| compound | space group | functional | result |
|---|---|---|---|
| TiNiB | P-3m1, No. 164 | PBEsol | cell volume V (Z = 2) 64.92 Å³ |
| CuPt-type In<sub>0.5</sub>Al<sub>0.5</sub>P | - | MACE-MPA-0 (machine-learned potential) | unit cell volume (hexagonal axes, 12 atoms) 282.6 Å³ |
| RbCuCoTe<sub>2</sub> | I-4m2, No. 119 | MACE-MPA-0 (machine-learned potential) | unit cell volume (Z = 2) 277.1 Å³ |
| Ba<sub>2</sub>NbO<sub>2</sub>F<sub>4</sub> | I4/mmm, No. 139 | PBEsol | unit cell volume (18 atoms) 263.9 Å³; volume per atom 14.66 Å³ |
| CuPt-type GaAs<sub>0.5</sub>Sb<sub>0.5</sub> | - | r2SCAN | unit cell volume (hexagonal axes) 309.6 Å³; number of atoms in the cell 12; volume per atom 25.80 Å³ |
| Cr<sub>2</sub>Co<sub>2</sub>C | C2/m, No. 12 | SevenNet-l3i5 (machine-learned potential) | cell volume (Z = 2) 101.8 Å³ |
| Zr2TiN | P63/mmc | PET-MAD-S 1.6 (machine-learned potential) | cell volume (8 atoms) 136.1 Å³ |
| NaCl-type indium(III) arsenide | - | GFN1-xTB (tight binding) | volume of the unit cell (Z = 4) 155.8 Å³ |